{"formula": "Ba4Ta2O9", "sg": "P63/m", "case": "at 12 GPa", "xc": "LDA", "hole effective mass (harmonic mean over directions) [m₀]": 2.056}
{"formula": "tetragonal O8ScV2Y", "sg": "#82", "xc": "LDA", "remark": "doubtful", "hole effective mass (harmonic mean over directions) [m₀]": 1.820}
{"formula": "rhombohedral Li7O6Ta", "sg": "#146", "case": "(10-10) biaxial strain, ε = +1%", "xc": "LDA", "remark": "doubtful: the differences between the cells may be largely numerical noise or rounding", "hole effective mass (harmonic mean over directions) [m₀]": 1.203}
{"formula": "cubic GeMg4O8Si", "sg": "#216", "xc": "mTASK", "hole effective mass (harmonic mean over directions) [m₀]": 2.160}
{"formula": "monoclinic ordered Al0.25Ga0.75S", "sg": "#5", "xc": "LDA", "hole effective mass (harmonic mean over directions) [m₀]": 0.501}
{"formula": "monoclinic BaHfO8Sb2", "sg": "#12", "xc": "r²SCAN", "remark": "doubtful", "hole effective mass (harmonic mean over directions) [m₀]": 3.350}
{"formula": "ilmenite-type calcium stannate", "case": "strained +1.5% in shear between [0001] and [1-100]", "xc": "PBEsol", "remark": "doubtful", "hole effective mass (harmonic mean over directions) [m₀]": 2.123}
{"formula": "Li2CuAs", "sg": "F-43m", "xc": "r²SCAN", "hole effective mass (harmonic mean over directions) [m₀]": 0.181}